Simulation summary

According to r2SCAN+rVV10, Y₄RhTe₂Se (P2/m, No. 10) has an absorption of a small sphere in water (400 to 700 nm) of 12 μm²/μm³ and an absorption of a small sphere in water (700 to 1350 nm) of 13 μm²/μm³.